Calculated properties

MnFeB (No. 186), (213̄0) face, spin-restricted
functional: PBEsol
work function φ: 4.74 eV

WP₃O₉ (No. 9)
functional: r2SCAN+U
shear modulus G: 30.4 GPa
modulus of elasticity: 76.2 GPa
negative ratio of transverse to axial strain: 0.25
ρ: 4.02 g cm⁻³
inverse volume compressibility: 49.4 GPa
universal anisotropy: 1.1

Ca2Zn3InAl4 (P-4m2)
functional: r²SCAN
mean imaginary dielectric constant ε₂ due to interband transitions at wavelengths of 800 to 2500 nm: 22

alpha-quartz-type GaAsO₄, hole transport
functional: HSE06+SOC
remark: The holes are so heavy that they may hop rather than move in bands, which the calculation assumes
Seebeck coefficient at 600 K and a carrier concentration of 1e+18 cm⁻³: 868 uV/K
Seebeck coefficient at 600 K and a carrier concentration of 1e+19 cm⁻³: 669 uV/K
Seebeck coefficient at 600 K and a carrier concentration of 1e+20 cm⁻³: 471 uV/K
Seebeck coefficient at 600 K and a carrier concentration of 1e+21 cm⁻³: 271 uV/K

Ag₂ZrSe₃ (No. 1)
functional: r²SCAN
enthalpy of formation: -0.81 eV/atom

Zr₁₀C₉ (No. 15)
functional: r²SCAN
stiffness matrix element C44: 158 GPa
stiffness matrix element C55: 163 GPa
stiffness matrix element C66: 160 GPa
stiffness matrix element C15: 0.2 GPa
stiffness matrix element C25: -5.7 GPa
stiffness matrix element C35: 7.4 GPa

Bi₃B₅O₁₂ (No. 62), Si_B, 4c position, (x, y, z) = (0.2, 0.25, 0.99), growth chemical potentials minimizing the defect's E_form
functional: r2SCAN+rVV10 with HSE06 band edges
defect formation energy at mid-gap: 0.32 eV

HgZr4S8 (R-3m)
functional: r2SCAN+SOC
valence-band spin splitting Δ_v: 0.00 meV
coefficient α of the SOC-induced valence-band spin splitting: 0.00 eV Å
CB spin splitting: 0.00 meV
conduction-band spin-splitting coefficient α: 0.00 eV Å